First-principles data

Task: estimate the r2SCAN+rVV10 result for GeTeSe [P1] (600 K).
Answer: frequency ω at which the normalized cumulative κ_L reaches 50% 37 cm⁻¹ and frequency ω at which the normalized cumulative κ_L reaches 90% 85 cm⁻¹

Task: estimate the r2SCAN result for AgCoCr4Se8 [F-43m] (300 K).
Answer: frequency ω at which the normalized cumulative κ_L reaches 50% 32 cm⁻¹ and frequency ω at which the normalized cumulative κ_L reaches 90% 97 cm⁻¹

Q: What does r2SCAN+U give for Ni5O8 [C2/m] (at 300 K)?
A: The frequency ω at which the normalized cumulative κ_L reaches 50% is 90 cm⁻¹ and the frequency ω at which the normalized cumulative κ_L reaches 90% is 197 cm⁻¹.

Q: What does r2SCAN+rVV10 give for Ba2GeTe5 [Cm] (at 300 K)?
A: The frequency ω at which the normalized cumulative κ_L reaches 50% is 20 cm⁻¹ and the frequency ω at which the normalized cumulative κ_L reaches 90% is 64 cm⁻¹.

Q: What does r2SCAN+rVV10 give for CaSn2N2 [R-3m] (600 K)?
A: The frequency ω at which the normalized cumulative κ_L reaches 50% is 71 cm⁻¹ and the frequency ω at which the normalized cumulative κ_L reaches 90% is 216 cm⁻¹.

Q: What does r2SCAN+rVV10 give for Nd2TeS2 [P-3m1] (600 K)?
A: The frequency ω at which the normalized cumulative κ_L reaches 50% is 51 cm⁻¹ and the frequency ω at which the normalized cumulative κ_L reaches 90% is 103 cm⁻¹.

Q: What does r2SCAN give for yavapaiite-type BaGe(PO4)2 (600 K)?
A: The frequency ω at which the normalized cumulative κ_L reaches 50% is 102 cm⁻¹ and the frequency ω at which the normalized cumulative κ_L reaches 90% is 430 cm⁻¹.

Task: estimate the r2SCAN+U result for ZnIn2CrO6 [P1] (300 K).
Answer: frequency ω at which the normalized cumulative κ_L reaches 50% 54 cm⁻¹ and frequency ω at which the normalized cumulative κ_L reaches 90% 142 cm⁻¹

Task: estimate the r2SCAN result for CdBeO2 [I-42d] (600 K).
Answer: frequency ω at which the normalized cumulative κ_L reaches 50% 56 cm⁻¹ and frequency ω at which the normalized cumulative κ_L reaches 90% 428 cm⁻¹

Q: What does r2SCAN give for SrAl2(P2O7)2 [P-1] (at 600 K)?
A: The frequency ω at which the normalized cumulative κ_L reaches 50% is 131 cm⁻¹ and the frequency ω at which the normalized cumulative κ_L reaches 90% is 501 cm⁻¹.

Q: What does r2SCAN+rVV10 give for Sr3CaS4 [Cmmm] (600 K)?
A: The frequency ω at which the normalized cumulative κ_L reaches 50% is 54 cm⁻¹ and the frequency ω at which the normalized cumulative κ_L reaches 90% is 137 cm⁻¹.

Q: What does r2SCAN give for Fe(IO3)3 [P6_3] (600 K)?
A: The frequency ω at which the normalized cumulative κ_L reaches 50% is 32 cm⁻¹ and the frequency ω at which the normalized cumulative κ_L reaches 90% is 125 cm⁻¹.

Q: What does r2SCAN+rVV10 give for KNdS2 [R-3m] (300 K)?
A: The frequency ω at which the normalized cumulative κ_L reaches 50% is 65 cm⁻¹ and the frequency ω at which the normalized cumulative κ_L reaches 90% is 125 cm⁻¹.

Task: estimate the r2SCAN result for HgBeSe2 [I-42d] (at 300 K).
Answer: frequency ω at which the normalized cumulative κ_L reaches 50% 22 cm⁻¹ and frequency ω at which the normalized cumulative κ_L reaches 90% 119 cm⁻¹

Q: What does r2SCAN give for BeCN2 [I-4m2] (at 600 K)?
A: The frequency ω at which the normalized cumulative κ_L reaches 50% is 183 cm⁻¹ and the frequency ω at which the normalized cumulative κ_L reaches 90% is 358 cm⁻¹.

Task: estimate the r2SCAN+rVV10 result for BaGd2Se4 [Pnma] (600 K).
Answer: frequency ω at which the normalized cumulative κ_L reaches 50% 39 cm⁻¹ and frequency ω at which the normalized cumulative κ_L reaches 90% 94 cm⁻¹

Task: estimate the r2SCAN result for K2PdC2 [P-3m1] (300 K).
Answer: frequency ω at which the normalized cumulative κ_L reaches 50% 71 cm⁻¹

Q: What does r2SCAN+U give for FeTi2O5 [Cmcm] (600 K)?
A: The frequency ω at which the normalized cumulative κ_L reaches 50% is 74 cm⁻¹ and the frequency ω at which the normalized cumulative κ_L reaches 90% is 344 cm⁻¹.

Task: estimate the r2SCAN result for Ba2HfO4 [I4/mmm] (at 600 K).
Answer: frequency ω at which the normalized cumulative κ_L reaches 50% 57 cm⁻¹ and frequency ω at which the normalized cumulative κ_L reaches 90% 326 cm⁻¹

Q: What does r2SCAN give for CaGeIrO6 [P-31c] (at 300 K)?
A: The frequency ω at which the normalized cumulative κ_L reaches 50% is 74 cm⁻¹ and the frequency ω at which the normalized cumulative κ_L reaches 90% is 144 cm⁻¹.

Q: What does r2SCAN give for CuZrTiO5 [P2_12_12_1] (300 K)?
A: The frequency ω at which the normalized cumulative κ_L reaches 50% is 62 cm⁻¹ and the frequency ω at which the normalized cumulative κ_L reaches 90% is 260 cm⁻¹.

Q: What does r2SCAN+rVV10 give for InPSe2S2 [P1] (at 300 K)?
A: The frequency ω at which the normalized cumulative κ_L reaches 50% is 34 cm⁻¹ and the frequency ω at which the normalized cumulative κ_L reaches 90% is 54 cm⁻¹.

Q: What does r2SCAN give for Ti2Pt2AlSb [I-42d] (600 K)?
A: The frequency ω at which the normalized cumulative κ_L reaches 50% is 51 cm⁻¹ and the frequency ω at which the normalized cumulative κ_L reaches 90% is 105 cm⁻¹.

Q: What does r2SCAN+rVV10 give for CaIn2As2 [R-3m] (300 K)?
A: The frequency ω at which the normalized cumulative κ_L reaches 50% is 46 cm⁻¹ and the frequency ω at which the normalized cumulative κ_L reaches 90% is 116 cm⁻¹.